{"formula": "orthorhombic Hg1 Ra1 S1 Te1", "sg": "#36", "case": "gap: own, wavelength: 589, thickness: 500", "xc": "r2SCAN with independent particles and r2SCAN's gap, at long wavelengths", "static refractive index in the independent-particle approximation": 2.79, "static birefringence Δn (IPA)": 0.394}
{"formula": "tetragonal Al1 Cu1 Ni1 Pt1", "sg": "#129", "xc": "phonons alone in r2SCAN, at 300 K", "r2SCAN electron mean free path at 300 K [nm]": 22.6}
{"formula": "hexagonal Au2 Pd1 Sn1", "sg": "#187", "xc": "AM05", "average volume per atom [Å³ per atom]": 20.2}
{"formula": "LiPaN2", "sg": "R-3m", "xc": "rev-vdW-DF2", "crystal density [g/cm3]": 8.81}
{"formula": "tetragonal K1 Mg1 P1", "sg": "#129", "xc": "DFT (LDA)", "average volume per atom [Å³ per atom]": 23.4}
{"formula": "BaHf2Se4", "sg": "C2/m", "xc": "r2SCAN+rVV10, for the best-conducting or the mean polarisation", "lowest plasmon energy ħω_p (highest-conductivity or averaged polarization) [eV]": 11.92}
{"formula": "TiSnSi2O8", "sg": "P3m1", "xc": "MS2", "remark": "doubtful: it includes the strain energy of another functional's geometry", "TiSi₃O₈–TiSn₃O₈ mixing energy (P3m1 endmembers as reference) [meV atom⁻¹]": 0.966}
{"formula": "orthorhombic C1 Fe2 Si1 Y1", "sg": "#63", "xc": "DFT (PBEsol)", "formation enthalpy [eV/atom]": -0.61}